Computed values

| formula | symmetry | functional | result |
|---|---|---|---|
| Y8RuPd2 | C2/m | r²SCAN | mean Bader charge (Y) 1.15 e; mean Bader charge (Ru) -3.52 e; mean Bader charge (Pd) -2.85 e |
| tetragonal Au$_4$GaGe | P4/mmm | r²SCAN | mean Bader charge (Au) -0.35 e; mean Bader charge (Ga) 0.81 e; mean Bader charge (Ge) 0.57 e |
| tetragonal SrZn$_4$Si$_3$ | P4/mmm | r²SCAN | mean Bader charge (Sr) 1.37 e; mean Bader charge (Zn) 0.16 e; mean Bader charge (Si) -0.67 e |
| orthorhombic Sr$_4$Bi$_2$N | Cmmm | r2SCAN+rVV10 | mean Bader charge (Sr) 1.34 e; mean Bader charge (Bi) -1.71 e; mean Bader charge (N) -1.95 e |
| orthorhombic BaPdSb$_2$ | Cmcm | r2SCAN+rVV10 | mean Bader charge (Ba) 1.29 e; mean Bader charge (Pd) -0.64 e; mean Bader charge (Sb) -0.33 e |
| rhombohedral Li$_2$TlPuO$_6$ | R3 | r²SCAN | mean Bader charge (Li) 0.91 e; mean Bader charge (Tl) 1.71 e; mean Bader charge (Pu) 2.76 e; mean Bader charge (O) -1.05 e |
| tetragonal Nb$_6$MnFe | I4/mmm | r²SCAN | mean Bader charge (Nb) 0.19 e; mean Bader charge (Mn) -0.45 e; mean Bader charge (Fe) -0.70 e |
| rhombohedral NaMg$_4$As$_3$ | R$\bar{3}$m | r²SCAN | mean Bader charge (Na) 0.85 e; mean Bader charge (Mg) 1.58 e; mean Bader charge (As) -2.39 e |
| triclinic C$_4$H$_{12}$N$_4$O$_7$Zn | P$\bar{1}$ | r2SCAN+rVV10 | mean Bader charge (Zn) 1.31 e; mean Bader charge (C) 0.40 e; mean Bader charge (O) -0.66 e; mean Bader charge (N) -0.13 e; mean Bader charge (H) 0.18 e |
| trirutile lithium hexafluorogermanate | - | r²SCAN | mean Bader charge (Li) 0.92 e; mean Bader charge (Ge) 2.81 e; mean Bader charge (F) -0.78 e |
| La4CAs | C2/c | r²SCAN | mean Bader charge (La) 0.98 e; mean Bader charge (C) -2.02 e; mean Bader charge (As) -1.89 e |
| rhombohedral Rb$_4$LiCe$_3$Se$_8$ | R$\bar{3}$m | r2SCAN+rVV10 | mean Bader charge (Rb) 0.79 e; mean Bader charge (Li) 0.92 e; mean Bader charge (Ce) 1.87 e; mean Bader charge (Se) -1.21 e |
| orthorhombic TiW | Pmmn | r²SCAN | mean Bader charge (Ti) 1.04 e; mean Bader charge (W) -1.04 e |
| SrCaSbF2 | I4mm | r²SCAN | mean Bader charge (Sr) 1.56 e; mean Bader charge (Ca) 1.58 e; mean Bader charge (Sb) -1.41 e; mean Bader charge (F) -0.87 e |
| rhombohedral CoTiF$_6$ | R$\bar{3}$ | r2SCAN+U | mean Bader charge (Co) 1.62 e; mean Bader charge (Ti) 2.60 e; mean Bader charge (F) -0.70 e |
| monoclinic PbAm$_2$Si$_2$S$_8$ | Cc | r²SCAN | mean Bader charge (Pb) 1.18 e; mean Bader charge (Am) 1.85 e; mean Bader charge (Si) 2.71 e; mean Bader charge (S) -1.29 e |
| TaICl3 | Immm | r2SCAN+rVV10 | mean Bader charge (Ta) 2.06 e; mean Bader charge (I) -0.39 e; mean Bader charge (Cl) -0.56 e |
| orthorhombic La$_4$NiSi$_3$ | Pmm2 | r²SCAN | mean Bader charge (La) 1.19 e; mean Bader charge (Ni) -1.14 e; mean Bader charge (Si) -1.21 e |
| tetragonal SrLa$_2$Sn$_2$ | P4/mbm | r²SCAN | mean Bader charge (La) 1.16 e; mean Bader charge (Sn) -1.64 e |
| orthorhombic CaAcSnN$_3$ | Pmmn | r²SCAN | mean Bader charge (Ca) 1.48 e; mean Bader charge (Ac) 2.04 e; mean Bader charge (Sn) 1.76 e; mean Bader charge (N) -1.76 e |
| trigonal SrSnIrO$_6$ | P$\bar{3}$1c | r²SCAN | mean Bader charge (Sr) 1.71 e; mean Bader charge (Sn) 2.54 e; mean Bader charge (Ir) 2.29 e; mean Bader charge (O) -1.09 e |
| cubic Zr$_4$Zn$_2$N | Fd$\bar{3}$m | r²SCAN | mean Bader charge (Zr) 1.12 e; mean Bader charge (Zn) -1.28 e; mean Bader charge (N) -1.91 e |
| SrCa7Mn7TiO23 | P1 | r2SCAN+U | mean Bader charge (Sr) 1.59 e; mean Bader charge (Ca) 1.60 e; mean Bader charge (Mn) 1.94 e; mean Bader charge (Ti) 2.26 e; mean Bader charge (O) -1.25 e |
| orthorhombic BiAsS$_3$ | Pnma | r2SCAN+rVV10 | mean Bader charge (Bi) 1.34 e; mean Bader charge (As) 0.91 e; mean Bader charge (S) -0.75 e |